Calculated properties

## CoFe2O2F4 (P21)
r2SCAN+U results
cell volume V (Z = 2): 202.9 Å³

## magnesium lithium aluminum selenide Mg2LiAlSe4 (I-42m, No. 121)
HSE06 results
cell volume V (16 atoms): 396.3 Å³

## Mg3Cd (P63/mmc)
r2SCANh results
cell volume V: 171.4 Å³
number of formula units Z: 2

## beryllium silver tin telluride BeAg2SnTe4 (I-42m, No. 121)
PBEsol results
cell volume V: 469.8 Å³
number of atoms in the cell: 16

## AgCl3 (R-3c)
PBE results
cell volume V (hexagonal axes, Z = 6): 624.7 Å³

## C7H3F2As (P21/m, No. 11)
PET-MAD-S 1.6+D3(BJ) (machine-learned potential) results
remark: doubtful: it relaxed to a cell whose proportions differ from the given one's by over 8%
cell volume V (Z = 2): 350.9 Å³
volume per atom: 13.50 Å³

## Sb2OSe2 (P4/nmm, No. 129)
MACE-MPA-0+D3(BJ) (machine-learned potential) results
cell volume V (Z = 2): 218.6 Å³

## MnTi5Se10 (P-1)
r²SCAN results
cell volume V (Z = 1): 348.5 Å³
volume per atom: 21.78 Å³

## Ti4PdPt3Ge4 (P-43m)
r²SCAN results
cell volume V: 209.6 Å³
number of formula units Z: 1

## Si-I
r²SCAN results
cell volume V: 161.4 Å³
number of atoms in the cell: 8

## tetragonal CaTiO3 (I4/mcm)
PBEsol results
cell volume V: 221.8 Å³
number of atoms in the cell: 20

## Ti3WCN (Imm2, No. 44)
MACE-MPA-0 (machine-learned potential) results
cell volume V (Z = 2): 151.9 Å³

## fluorite-type SnO2
vdW-DF-cx results
cell volume V: 136.8 Å³
number of atoms in the cell: 12

## palladium nickel silicide PdNiSi2 (Pmm2, No. 25)
PET-OMat-S (machine-learned potential) results
remark: doubtful
cell volume V (12 atoms): 156.2 Å³

## intermetallic Y3Ir (Cmcm, No. 63)
MACE-MPA-0 (machine-learned potential) results
cell volume V (16 atoms): 437.3 Å³

## sodium thallium nickel fluoride NaTl2Ni2F7 (I4/mmm, No. 139)
r2SCAN+U results
cell volume V: 350.6 Å³
number of atoms in the cell: 24
volume per atom: 14.61 Å³

## tantalum vanadium boride TaVB4 (P6/mmm, No. 191)
PBEsol results
cell volume V: 50.26 Å³
number of formula units Z: 1
volume per atom: 8.377 Å³

## lead tin selenide Pb4SnSe5 (C2/m, No. 12)
GFN1-xTB (tight binding) results
cell volume V (Z = 2): 503.4 Å³

## WSi2 (Fddd)
HISS results
cell volume V: 314.8 Å³
number of atoms in the cell: 24

## barium scandium oxide Ba3Sc2O6 (I4/mmm, No. 139)
r2SCAN+rVV10 results
cell volume V: 364.5 Å³
number of atoms in the cell: 22
volume per atom: 16.57 Å³

## Mn4HgSTe4 (R3m)
PBEsol results
remark: not the ground state
cell volume V (hexagonal axes): 866.3 Å³
number of atoms in the cell: 30

## Hf4ZrC4 (I4/m)
r²SCAN results
cell volume V (Z = 2): 252.7 Å³

## magnesium thallium carbide MgTl2C2 (P-3m1, No. 164)
revPBE+D3(BJ) results
cell volume V: 81.68 Å³
number of atoms in the cell: 5

## sodium gold telluride NaAuTe2 (P4/mbm, No. 127)
HSEsol results
cell volume V (8 atoms): 236.3 Å³

## intermetallic RhIn3 (P42/mnm, No. 136)
r²SCAN results
cell volume V (Z = 4): 355.0 Å³

## V6NiSi (Pm-3)
r²SCAN results
cell volume V (Z = 1): 101.2 Å³

## Mg3CdGe2Si2N8 (P1)
PBE results
cell volume V: 192.1 Å³
number of formula units Z: 1

## lanthanum yttrium bismuth telluride La2YBiTe2 (Imm2, No. 44)
r²SCAN results
cell volume V (Z = 2): 401.7 Å³
volume per atom: 33.47 Å³

## cesium magnesium iron hydride Cs2MgFeH6 (P-3m1, No. 164)
r²SCAN results
cell volume V (10 atoms): 164.3 Å³

## lithium zinc germanide Li2ZnGe3 (P3m1, No. 156)
r²SCAN results
cell volume V (Z = 1): 102.1 Å³

## rubidium yttrium sulfide RbYS2 (R-3m, No. 166)
LDA results
cell volume V (hexagonal axes): 305.4 Å³
number of formula units Z: 3

## Ag2Ga2TeSe3 (Fmm2, No. 42)
PET-MAD-S 1.6 (machine-learned potential) results
cell volume V: 836.7 Å³
number of formula units Z: 4
volume per atom: 26.15 Å³